formula & space group & method & result \\
\hline
trigonal selenium & - & PBE+D3(BJ) & volume of the unit cell 73.06 Å³; number of atoms in the cell 3 \\
NaLiFe2F6 & Pc, monoclinic & r2SCAN & unit cell volume (20 atoms) 232.2 Å³ \\
CdPdCl6 & P-31c, trigonal & r2SCAN+rVV10 & conventional cell volume 393.1 Å³; number of atoms in the cell 16 \\
InGaAs2 & P3m1 & vdW-DF2 & unit cell volume 117.1 Å³; number of formula units Z 1 \\
Ag2PtBr6 & R-3 & r2SCAN+rVV10 & cell volume (hexagonal axes, Z = 3) 703.1 Å³; volume per atom 26.04 Å³ \\
HfPbCSn & P3m1 & PBE & cell volume (8 atoms) 178.3 Å³ \\
vanadium digermanide & Fddd, orthorhombic & PBEsol & unit cell volume 342.7 Å³; number of formula units Z 8 \\
Ga4P3Sb & Amm2 & GFN1-xTB (tight binding) & volume of the conventional unit cell 382.7 Å³; number of formula units Z 2; volume per atom 23.92 Å³ \\